| Formula | Symmetry | System | Functional | Result |
|---|---|---|---|---|
| YbClF | P4/nmm | - | DFT-r2SCAN | ω_max 382 cm^-1; highest longitudinal-optic mode frequency at the Brillouin zone centre 381 cm^-1; average phonon frequency 181 cm^-1; ΘD from the first moment of the phonon DOS 347 K; width of the largest phonon bandgap 0 cm^-1; vibrational zero-point energy 33.6 meV/atom |
| VHf3C2As2 | P3m1 | - | DFT-r2SCAN | avg. Bader vol. (Hf) 12.3 Å^3; avg. Bader vol. (V) 9.6 Å^3; avg. Bader vol. (C) 14.1 Å^3; avg. Bader vol. (As) 22.0 Å^3 |
| DyAuAl | Pnma | (001) surface, ending in Dy over Au | DFT-r2SCAN | specific surface energy 1.53 J/m2 |
| GaInS3 | P61 | - | DFT-r2SCAN | root-mean-square displacement of In along one axis at 0 K 0.042 Å; root-mean-square displacement of Ga along one axis at 0 K 0.045 Å; root-mean-square displacement of S along one axis at 0 K 0.053 Å |
| PtBi2SrO6 | R3 | - | DFT-HSE06 | calculated Eg^dir 2.62 eV; calculated band-gap energy (incl. SOC) 2.31 eV; calculated minimum direct band gap with spin-orbit coupling 2.38 eV |
| zinc-blende gallium phosphide | - | Si_{Ga}-Te_{P} associate | DFT-HSE06 | (0/2+) CTL above the VBM 1.48 eV; (0/2+) CTL below the CBM 0.76 eV |
| Sn2KCl5 | I4/mcm | - | r²SCAN+rVV10 | hole effective mass in the ab plane 1.5 m_e; hole effective mass along c 1.6 m_e |
| SnLa2O2 | I4/mmm | - | DFT-r2SCAN | D(EF) with spin-orbit interaction 0.30 per eV per atom |